DFT results

AgPuBr5 (space group C2/c) / r²SCAN+rVV10 / magnetic moment per atom: 0.57 μB per atom
CoPt<sub>2</sub>AgAl<sub>4</sub> (space group Pmmm, #47) / GGA-PBEsol / magnetic moment per atom: 0.09 μB per atom
AlN (space group F-43m) / r²SCAN / magnetic moment per atom: 0.00 μB per atom
PuNi<sub>5</sub> (space group P6/mmm, #191), (0001) biaxial strain, ε = +0.5% / mBEEF / magnetic moment per atom: 0.97 μB per atom
Mg<sub>4</sub>Hf<sub>3</sub>V<sub>2</sub>N<sub>9</sub> (space group C2/m, #12) / r²SCAN / magnetic moment per atom: 0.00 μB per atom
Y2Mn3RuGe4 (space group P-4m2) / r²SCAN / magnetic moment per atom: 0.31 μB per atom
Na<sub>2</sub>CeVO<sub>4</sub> (space group P2/m, #10) / r²SCAN+U / magnetic moment per atom: 0.00 μB per atom
TiIrCo<sub>4</sub> (space group F-43m, #216), +2.4% strain applied along the [001] axis / WC / magnetic moment per atom: 0.97 μB per atom
LaCdTl (space group P6<sub>3</sub>/mmc, #194) / r²SCAN / magnetic moment per atom: 0.10 μB per atom
CMn2 (space group #164), on the lattice of CV2 / r²SCAN+SOC / magnetic moment per atom: 1.78 μB per atom
NaCeTi<sub>2</sub>O<sub>6</sub> (space group R32, #155) / r²SCAN+U / magnetic moment per atom: 0.10 μB per atom
Cu<sub>2</sub>GeTeS<sub>2</sub> (space group Cc, #9) / r²SCAN / magnetic moment per atom: 0.00 μB per atom